rhombohedral Fr3Co2Br8 (francium cobalt bromide) (space group No. 166) by r2SCAN+U+rVV10 -> N(EF) with SOC 0.60 per eV per atom
trigonal SnTi2Te6 (tin titanium telluride) (space group No. 162) by rVV10 -> lowest zone-centre optic mode frequency (negative when imaginary) 36.02 1/cm
orthorhombic Sr2ZnSi3 (strontium zinc silicide) (space group No. 69) by r2SCAN -> V/N 23 A^3/atom
tetragonal In4ON3 (space group No. 121) by r2SCAN+rVV10 -> V/N 16 A^3/atom
triclinic SbAs7O12 (space group No. 1) by SevenNet-0+D3(BJ) (machine-learned potential) -> Hill-averaged shear modulus GH 11.07 GPa, Hill-averaged Young's modulus 27.17 GPa, Poisson's ratio (Hill) 0.227
Al2GeO4(OH)2 (space group C2/c) by r2SCAN -> Al 3p orbital occupancy per atom 0.7, normalized first moment of the occupied Al 3p projected density of states about the VBM -3.66 eV, Ge 4s orbital occupancy per atom 0.6, normalized first moment of the occupied Ge 4s projected density of states about the VBM -7.24 eV, Ge 4p orbital occupancy per atom 1.0, normalized first moment of the occupied Ge 4p projected density of states about the VBM -4.06 eV
trigonal In3SnTe3I2 (space group No. 156) by HSE06 -> theoretical band-gap energy 1.2 eV
orthorhombic BaCa2WN4 (barium calcium tungsten nitride) (space group No. 31) by r2SCAN -> C44 27.8 GPa, C55 41.4 GPa, C66 37.0 GPa